Simulation summary

YMgZnIn in F4̄3m; r²SCAN; reflectance (450 nm) 64 %; reflectance (550 nm) 60 %; reflectance (633 nm) 54 %; reflectance (650 nm) 53 %
Y₂Pd₃AuGe₄ in P4̄m2; r²SCAN; resistivity times mean free path along worst axis 16.4 ×10⁻¹⁶ Ω m²
Y2GeSe in R-3m; r²SCAN+rVV10; states at the Fermi level per eV per atom of its element (Y 4d) 0.15; states at the Fermi level per eV per atom of its element (Ge 4s) 0.00; states at the Fermi level per eV per atom of its element (Ge 4p) 0.17; states at the Fermi level per eV per atom of its element (Se 4p) 0.041
MnTaO₄ in P1̄; HSE06; calculated least direct gap 2.75 eV; calculated band gap with spin-orbit coupling 2.75 eV